DFT results

crystal  space group  system  functional  cleavage energy Ecl [J/m^2]
monoclinic TaNi2Te3  P21/m  freestanding sheet, layer count 1  rVV10  0.46
trigonal ZrW2O8  P-3m1  freestanding sheet, layer count 1  rVV10  0.54
GeSe  R-3m  sheet, 3 layers  r2SCAN+rVV10  0.55
orthorhombic PdGeS3  Cmc21  freestanding sheet, layer count 3  rev-vdW-DF2  0.28